DFT results

Formula  Space group  Theory  Heat of formation [eV atom⁻¹]
tavorite-type Fe(SO4)(OH)  C2/c  DFT (PBEsol)  -1.30
C3H  P63/mcm  DFT (r2SCAN)  0.06
Ba3SnO  P63/m  hybrid DFT (HSE06)  -1.47
Li9B3Sb2  Immm  DFT (PBEsol)  -0.35